We ran linear response in r2SCAN on Hf1 N4 Zr3 (space group R-3m) and found that its electron-phonon coupling λ in r2SCAN is 0.84.